Computed values

| crystal | symmetry | method | conventional cell volume (Z = 2) [Å³] |
|---|---|---|---|
| Ga1 Rh3 | P6$_3$/mmc, hexagonal | GGA-PBEsol | 108.8 |
| Cu2 Ga12 La1 Sr1 | I4/mmm, tetragonal | r2SCAN meta-GGA | 599.6 |